Simulation summary

## Sn3Pd2 in P6_3/mmc, #194
PBEsol results
unit-cell volume: 211.5 Å³
number of atoms in the cell: 10

## wurtzite InAs in P63mc
GFN1-xTB (tight binding) results
cell volume: 112.4 Å³
number of atoms in the cell: 4

## Cu4LaAs2 in P4_2/mnm, #136
r²SCAN results
conventional cell volume: 229.5 Å³
number of atoms in the cell: 14

## PbSn2Cs3Br9 in P-3m1, #164
PBE results
unit cell volume: 625.6 Å³
number of formula units Z: 1

## bcc Fe in Im-3m
PBE results
cell volume: 22.75 Å³
number of atoms in the cell: 2
volume per atom: 11.37 Å³

## Cu3SmPb2Sr2O8 in P4/mmm, #123
r²SCAN results
volume of the conventional unit cell: 231.5 Å³
number of formula units Z: 1

## Ga4P3Bi in P-43m
GFN1-xTB (tight binding) results
cell volume: 206.5 Å³
number of atoms in the cell: 8

## Al7Au3Gd in R-3c, #167
r²SCAN results
unit cell volume (hexagonal axes): 1184 Å³
number of atoms in the cell: 66

## PdCrW2N in P4/mmm, #123
r²SCAN results
conventional cell volume (Z = 1): 64.45 Å³
volume per atom: 12.89 Å³

## La3AsS3 in C2, #5
r2SCAN+rVV10 results
cell volume V: 687.7 Å³
number of formula units Z: 4

## germanium
SOGGA results
cell volume V: 180.2 Å³
number of atoms in the cell: 8
volume per atom: 22.52 Å³

## BaGe6N8 in Imm2, #44
PET-MAD-S 1.6 (machine-learned potential) results
unit cell volume (30 atoms): 414.7 Å³
volume per atom: 13.82 Å³

## Pt4Ti in R-3m, #166
HSE06 results
conventional cell volume (hexagonal axes): 228.1 Å³
number of formula units Z: 3
volume per atom: 15.21 Å³

## AgCs2AsBr6 in Fm-3m, #225
LDA results
unit-cell volume: 1203 Å³
number of atoms in the cell: 40
volume per atom: 30.07 Å³

## cubic barium dichloride in Fm-3m, #225
PBE results
volume of the conventional unit cell (Z = 4): 401.4 Å³

## BiPb2Sr in P4/mmm, #123
vdW-DF-C09 results
volume of the conventional unit cell: 123.5 Å³
number of atoms in the cell: 4